At the DFT (r2SCAN) level, CdO [No. 136] (remark: doubtful: two programs disagree under PBEsol) shows a mean linear thermal expansion coefficient at 300 K of -0.587 10⁻⁶/K. When CdO (NaCl type, Fm-3m) is measured, the linear thermal expansion coefficient is 13.2 10⁻⁶/K (mean coefficient on heating, labelled alpha-1000).